amorphous NbO (atomic ratio Nb:O = 28.6:71.4), substitutional Ag impurity at the Nb site (Ag_{Nb}) / HSE06 hybrid DFT (remark: this method failed its lab check; a learned potential made the glass) / σ of ε(-2/-4) − E_VBM over sites: 0.10 eV / σ of ε(0/-3) − E_VBM over sites: 0.11 eV / σ of ε(-1/-4) − E_VBM over sites: 0.10 eV
amorphous SiO (atomic ratio Si:O = 33.3:66.7), substitutional N impurity at the O site (N_{O}) / HSE06 hybrid DFT (remark: this method failed its lab check; a learned potential made the glass; HSE06 spreads holes too much in silica) / σ of ε(+1/0) − E_VBM over sites: 0.20 eV / σ of ε(0/-1) − E_VBM over sites: 0.14 eV
amorphous ZnSnO (atomic ratio Zn:Sn:O = 20:20:60), vacant O site (Va_{O}) / HSE06 hybrid DFT (remark: this method failed its lab check; a learned potential made the glass; often metastable) / σ of ε(+2/+1) − E_VBM over sites: 0.16 eV
amorphous AlN (atomic ratio Al:N = 50:50), Cl in an interstitial position (Cl_{i}) / HSE06 hybrid DFT (remark: this method failed its lab check in oxides; a learned potential made the glass) / σ of ε(+1/0) − E_VBM over sites: 0.22 eV / σ of ε(0/-1) − E_VBM over sites: 0.37 eV / σ of ε(+1/-1) − E_VBM over sites: 0.29 eV
amorphous GeO2, W on Ge's site / HSE06 hybrid DFT (remark: this method failed its lab check; a learned potential made the glass) / σ of ε(+2/+1) − E_VBM over sites: 0.37 eV / σ of ε(+1/0) − E_VBM over sites: 0.39 eV